DFT results

orthorhombic AlCo6Fe5 (Immm)
functional: r²SCAN
volume of the unit cell: 274.1 Å³
number of atoms in the cell: 24

Ta8W (I4/mmm)
functional: PBEsol
volume of the conventional unit cell: 314.2 Å³
number of formula units Z: 2

hexagonal Sc32KAs28Te8 (P-6m2)
functional: r²SCAN+rVV10
conventional cell volume (Z = 1): 1608 Å³

trigonal Sr2SeI2 (P-3m1)
functional: HSE06+D3
unit cell volume: 198.5 Å³
number of atoms in the cell: 5